{"compound": "orthorhombic Ag2NiScF7", "space_group": "Imm2", "method": "r2SCAN+U shifted to the HSE06 gap", "long-wavelength refractive index": 1.59, "high-frequency relative permittivity": 2.52, "refractive index at a wavelength of 589 nm": 1.60, "Δn (long-wavelength limit)": 0.011, "Δn(589 nm)": 0.011, "Abbe number Vd": 58}
{"compound": "monoclinic Sr2InSbO6", "space_group": "P2_1/c", "method": "r2SCAN shifted to the HSE06 gap", "long-wavelength refractive index": 1.92, "high-frequency relative permittivity": 3.69, "refractive index at a wavelength of 589 nm": 1.96, "Δn (long-wavelength limit)": 0.010, "Δn(589 nm)": 0.011, "Abbe number Vd": 32}
{"compound": "Ag5I4Cl", "space_group": "R3m", "method": "r2SCAN+rVV10 shifted to the HSE06 gap", "long-wavelength refractive index": 2.11, "high-frequency relative permittivity": 4.47, "refractive index at a wavelength of 589 nm": 2.25, "Δn (long-wavelength limit)": 0.014, "Δn(589 nm)": 0.013, "photon energy hν at the 1 per micron onset of direct absorption [eV]": 2.27}
{"compound": "monoclinic Tl6Br3ClF2", "space_group": "C2/m", "method": "r2SCAN+rVV10 shifted to the HSE06 gap", "long-wavelength refractive index": 2.24, "high-frequency relative permittivity": 5.03, "refractive index at a wavelength of 589 nm": 2.40, "Δn (long-wavelength limit)": 0.088, "Δn(589 nm)": 0.121, "photon energy hν at the 1 per micron onset of direct absorption [eV]": 2.66}
{"compound": "monoclinic Na2Sc2HfSe6", "space_group": "C2/m", "method": "r2SCAN+rVV10 shifted to the HSE06 gap", "long-wavelength refractive index": 2.59, "high-frequency relative permittivity": 6.69, "refractive index at a wavelength of 589 nm": 2.89, "Δn (long-wavelength limit)": 0.294, "Δn(589 nm)": 0.483, "photon energy hν at the 1 per micron onset of direct absorption [eV]": 2.72}
{"compound": "RaSi4O9", "space_group": "P-6c2", "method": "r2SCAN shifted to the HSE06 gap", "long-wavelength refractive index": 1.65, "high-frequency relative permittivity": 2.71, "refractive index at a wavelength of 589 nm": 1.66, "Δn (long-wavelength limit)": 0.009, "Δn(589 nm)": 0.009, "Abbe number Vd": 84}
{"compound": "trigonal Rb3InV2O8", "space_group": "P-3m1", "method": "r2SCAN shifted to the HSE06 gap", "long-wavelength refractive index": 1.84, "high-frequency relative permittivity": 3.38, "refractive index at a wavelength of 589 nm": 1.88, "Δn (long-wavelength limit)": 0.049, "Δn(589 nm)": 0.052, "Abbe number Vd": 31}
{"compound": "monoclinic Rb3UCl6", "space_group": "P2_1/c", "method": "r2SCAN+U shifted to the HSE06 gap", "long-wavelength refractive index": 1.63, "high-frequency relative permittivity": 2.64, "refractive index at a wavelength of 589 nm": 1.66, "Δn (long-wavelength limit)": 0.007, "Δn(589 nm)": 0.008, "Abbe number Vd": 20}
{"compound": "tetragonal LiCePO", "space_group": "P4/nmm", "method": "r2SCAN shifted to the HSE06 gap", "long-wavelength refractive index": 4.40, "high-frequency relative permittivity": 19.4, "refractive index at a wavelength of 589 nm": 2.15, "Δn (long-wavelength limit)": 0.734, "Δn(589 nm)": 0.257, "photon energy hν at the 1 per micron onset of direct absorption [eV]": 0.53}
{"compound": "cubic ordered Mg0.75Zn0.25Po", "space_group": "P-43m", "method": "r2SCAN+rVV10 shifted to the HSE06 gap", "long-wavelength refractive index": 2.66, "high-frequency relative permittivity": 7.09, "refractive index at a wavelength of 589 nm": 2.98, "photon energy hν at the 1 per micron onset of direct absorption [eV]": 1.50, "computed absorption onset relative to the band gap [eV]": 0.04, "photon energy hν at the 10 per micron onset of direct absorption [eV]": 2.62}
{"compound": "CuAl5Se8", "space_group": "F-43m", "method": "r2SCAN shifted to the HSE06 gap", "long-wavelength refractive index": 2.67, "high-frequency relative permittivity": 7.15, "refractive index at a wavelength of 589 nm": 2.88, "photon energy hν at the 1 per micron onset of direct absorption [eV]": 1.89, "computed absorption onset relative to the band gap [eV]": 0.26, "photon energy hν at the 10 per micron onset of direct absorption [eV]": 3.62}
{"compound": "orthorhombic Cs2LiAlBi2", "space_group": "Ibam", "method": "r2SCAN shifted to the HSE06 gap + SOC", "long-wavelength refractive index": 3.06, "high-frequency relative permittivity": 9.34, "refractive index at a wavelength of 589 nm": 3.50, "Δn (long-wavelength limit)": 0.364, "Δn(589 nm)": 0.502, "photon energy hν at the 1 per micron onset of direct absorption [eV]": 1.10}
{"compound": "orthorhombic GeAsTe", "space_group": "Pnna", "method": "r2SCAN+rVV10 shifted to the HSE06 gap", "long-wavelength refractive index": 3.24, "high-frequency relative permittivity": 10.5, "refractive index at a wavelength of 589 nm": 3.89, "Δn (long-wavelength limit)": 0.155, "Δn(589 nm)": 0.369, "photon energy hν at the 1 per micron onset of direct absorption [eV]": 1.79}
{"compound": "Rb2CeAg2Te4", "space_group": "C2/m", "method": "r2SCAN+rVV10 shifted to the HSE06 gap", "long-wavelength refractive index": 2.81, "high-frequency relative permittivity": 7.87, "refractive index at a wavelength of 589 nm": 2.81, "Δn (long-wavelength limit)": 0.418, "Δn(589 nm)": 0.291, "photon energy hν at the 1 per micron onset of direct absorption [eV]": 1.05}
{"compound": "Sr3Ce2ZrAs6", "space_group": "C2/m", "method": "r2SCAN+rVV10 shifted to the HSE06 gap", "long-wavelength refractive index": 3.77, "high-frequency relative permittivity": 14.2, "refractive index at a wavelength of 589 nm": 3.03, "Δn (long-wavelength limit)": 0.496, "Δn(589 nm)": 0.291, "photon energy hν at the 1 per micron onset of direct absorption [eV]": 1.24}
{"compound": "rhombohedral ordered PbSe0.25S0.75", "space_group": "R-3m", "method": "r2SCAN+rVV10 shifted to the HSE06 gap", "long-wavelength refractive index": 3.80, "high-frequency relative permittivity": 14.5, "refractive index at a wavelength of 589 nm": 4.71, "Δn (long-wavelength limit)": 0.003, "Δn(589 nm)": 0.001, "photon energy hν at the 1 per micron onset of direct absorption [eV]": 0.94}